compound & space group & functional & mean Ni spin magnetic moment including the spin polarization it induces [Bohr magnetons] \\
\hline
NiTaO$_{4}$ & P2/c, #13 & r2SCAN+U & 1 \\